* Sc2GaAlO6 [R3]: LDA volume of the conventional unit cell (hexagonal axes, 30 atoms) 302.7 Å³
* monoclinic Ge1 In2 Na2 Se6 [Cc]: vdW-DF3-opt2 volume of the conventional unit cell (44 atoms) 1258 Å³, volume per atom 28.59 Å³
* cubic zinc selenide: r²SCAN volume of the conventional unit cell (Z = 4) 181.8 Å³
* trigonal ordered Cd0.5Zn0.5Se [P3m1]: LDA volume of the conventional unit cell (4 atoms) 96.99 Å³
* tetragonal In1 Pd2 W1 [P4/mmm]: HSE12s+SOC volume of the conventional unit cell 64.04 Å³, number of formula units Z 1
* monoclinic Be2 Hg1 S4 Zn1 [Cm]: MACE-MPA-0 (machine-learned potential) volume of the conventional unit cell 299.4 Å³, number of formula units Z 2
* La2SiO5 [P21/c]: r²SCAN volume of the conventional unit cell 469.4 Å³, number of formula units Z 4, volume per atom 14.67 Å³
* MgCd3HgTe5 [R3m]: PBEsol volume of the conventional unit cell (hexagonal axes) 1022 Å³, number of formula units Z 3
* orthorhombic Os1 Ru1 [Cmmm]: PBE volume of the conventional unit cell 58.42 Å³, number of formula units Z 2, volume per atom 14.61 Å³
* Sr2ZnCoO4 [Pmc21]: HSE06 volume of the conventional unit cell 220.2 Å³, number of formula units Z 2
* ZrFeCo [Imma]: r²SCAN volume of the conventional unit cell 173.4 Å³, number of formula units Z 4
* cubic Cd1 In1 [Pm-3m]: PBEsol volume of the conventional unit cell (2 atoms) 47.92 Å³
* orthorhombic Ba1 Mo1 Se6 Sr2 [Pca2_1]: r²SCAN volume of the conventional unit cell (Z = 8) 2343 Å³
* hexagonal C2 S1 Ti4 Zn1 [P-6m2]: r²SCAN volume of the conventional unit cell (8 atoms) 105.0 Å³, volume per atom 13.13 Å³
* rhombohedral Al1 Ge1 O2 [R-3m]: r²SCAN volume of the conventional unit cell (hexagonal axes, 12 atoms) 130.1 Å³
* orthorhombic lanthanum bromide [Cmcm]: r2SCAN+D3(BJ) volume of the conventional unit cell (Z = 4) 495.4 Å³, volume per atom 30.96 Å³